Crystal  Space group  Method  Result
SrTi3(BO3)4  C2  r2SCAN+U  zz component of the Sr electric-field-gradient tensor in its principal axis system -4.30 ×10²¹ V/m²; EFG asymmetry (Sr) 0.93; absolute value of eQV_zz/h at the strontium nucleus 31.7 MHz; max. NQR freq. (Sr) 4.90 MHz
Y2Pd9Cu  P4/mmm  DFT-r2SCAN  zz component of the Y electric-field-gradient tensor in its principal axis system -0.39 ×10²¹ V/m²; EFG asymmetry (Y) 0.00; zz component of the Cu electric-field-gradient tensor in its principal axis system -0.71 ×10²¹ V/m²; EFG asymmetry (Cu) 0.00; absolute value of eQV_zz/h at the copper nucleus 3.80 MHz; max. NQR freq. (Cu) 1.90 MHz
CaPdAg3  P21/m  DFT-r2SCAN  zz component of the Ca electric-field-gradient tensor in its principal axis system -1.10 ×10²¹ V/m²; EFG asymmetry (Ca) 0.49; absolute value of eQV_zz/h at the calcium nucleus 1.09 MHz; max. NQR freq. (Ca) 0.228 MHz; zz component of the Pd electric-field-gradient tensor in its principal axis system -3.71 ×10²¹ V/m²; EFG asymmetry (Pd) 0.56
CaMn2Bi2  P21/m  DFT-r2SCAN  zz component of the Ca electric-field-gradient tensor in its principal axis system -0.56 ×10²¹ V/m²; EFG asymmetry (Ca) 0.10; absolute value of eQV_zz/h at the calcium nucleus 0.554 MHz; max. NQR freq. (Ca) 0.119 MHz
Rb2Zn3F8  C2/m  DFT-r2SCAN  zz component of the Rb electric-field-gradient tensor in its principal axis system -7.56 ×10²¹ V/m²; EFG asymmetry (Rb) 0.44; absolute value of eQV_zz/h at the rubidium nucleus 24.4 MHz; max. NQR freq. (Rb) 12.6 MHz
Sr2FeSbO6  P-1  r2SCAN+U  zz component of the Sb electric-field-gradient tensor in its principal axis system 0.56 ×10²¹ V/m²; EFG asymmetry (Sb) 0.37; absolute value of eQV_zz/h at the antimony nucleus 7.32 MHz; max. NQR freq. (Sb) 2.14 MHz
Ba2PbPuO6  Fm-3m  r2SCAN+U  zz component of the Ba electric-field-gradient tensor in its principal axis system 0.30 ×10²¹ V/m²; EFG asymmetry (Ba) 0.00; absolute value of eQV_zz/h at the barium nucleus 1.68 MHz; max. NQR freq. (Ba) 0.842 MHz; zz component of the Pb electric-field-gradient tensor in its principal axis system 0.78 ×10²¹ V/m²; EFG asymmetry (Pb) 0.00
Ca3CuAg3  C2/m  DFT-r2SCAN  zz component of the Cu electric-field-gradient tensor in its principal axis system 2.33 ×10²¹ V/m²; EFG asymmetry (Cu) 0.52; absolute value of eQV_zz/h at the copper nucleus 12.4 MHz; max. NQR freq. (Cu) 6.48 MHz
Ca3Mg2Cu2Sb4  P-3m1  r2SCAN+rVV10  zz component of the Mg electric-field-gradient tensor in its principal axis system 0.31 ×10²¹ V/m²; EFG asymmetry (Mg) 0.00; absolute value of eQV_zz/h at the magnesium nucleus 1.48 MHz; max. NQR freq. (Mg) 0.443 MHz; zz component of the Cu electric-field-gradient tensor in its principal axis system 5.91 ×10²¹ V/m²; EFG asymmetry (Cu) 0.00
Cs3RbNp2Se6  C2/m  r2SCAN+rVV10  zz component of the Rb electric-field-gradient tensor in its principal axis system 5.98 ×10²¹ V/m²; EFG asymmetry (Rb) 0.93; absolute value of eQV_zz/h at the rubidium nucleus 19.3 MHz; max. NQR freq. (Rb) 11.0 MHz
TlLaOSe  C2/m  r2SCAN+rVV10  zz component of the O electric-field-gradient tensor in its principal axis system 0.92 ×10²¹ V/m²; EFG asymmetry (O) 0.21; absolute value of eQV_zz/h at the oxygen nucleus 0.571 MHz; max. NQR freq. (O) 0.170 MHz; zz component of the Se electric-field-gradient tensor in its principal axis system -2.01 ×10²¹ V/m²; EFG asymmetry (Se) 0.55
cubic Na3SbSe4  I-43m  r2SCAN+rVV10  zz component of the Na electric-field-gradient tensor in its principal axis system -0.55 ×10²¹ V/m²; EFG asymmetry (Na) 0.00; absolute value of eQV_zz/h at the sodium nucleus 1.40 MHz; max. NQR freq. (Na) 0.698 MHz; zz component of the Sb electric-field-gradient tensor in its principal axis system 0.00 ×10²¹ V/m²; zz component of the Se electric-field-gradient tensor in its principal axis system 45.4 ×10²¹ V/m²
PdAu4In  C2/m  DFT-r2SCAN  zz component of the Pd electric-field-gradient tensor in its principal axis system 4.84 ×10²¹ V/m²; absolute value of eQV_zz/h at the palladium nucleus 77.2 MHz; max. NQR freq. (Pd) 23.1 MHz; zz component of the In electric-field-gradient tensor in its principal axis system -4.11 ×10²¹ V/m²; EFG asymmetry (In) 0.19
Nb2CoB2  P4/mbm  DFT-r2SCAN  zz component of the Nb electric-field-gradient tensor in its principal axis system 4.12 ×10²¹ V/m²; EFG asymmetry (Nb) 0.87; absolute value of eQV_zz/h at the niobium nucleus 31.9 MHz; max. NQR freq. (Nb) 4.98 MHz; zz component of the Co electric-field-gradient tensor in its principal axis system 0.52 ×10²¹ V/m²; EFG asymmetry (Co) 0.00
NbPt12Ga3  P4/mmm  DFT-r2SCAN  zz component of the Nb electric-field-gradient tensor in its principal axis system 1.13 ×10²¹ V/m²; EFG asymmetry (Nb) 0.00; absolute value of eQV_zz/h at the niobium nucleus 8.74 MHz; max. NQR freq. (Nb) 1.46 MHz
LaEuH5  I41md  DFT-r2SCAN  zz component of the La electric-field-gradient tensor in its principal axis system -3.57 ×10²¹ V/m²; EFG asymmetry (La) 0.21; absolute value of eQV_zz/h at the lanthanum nucleus 17.8 MHz; max. NQR freq. (La) 3.79 MHz; zz component of the Eu electric-field-gradient tensor in its principal axis system 0.88 ×10²¹ V/m²; EFG asymmetry (Eu) 0.82